Computed values

compound; space group; theory; result
Ti4ScHf3Si8; #6; GGA-PBEsol; cell volume V (16 atoms) 251.2 Å³
Ti4C2GeAl; #187; r²SCAN; "volume of the unit cell (Z = 1) 108.6 Å³; volume per atom 13.58 Å³"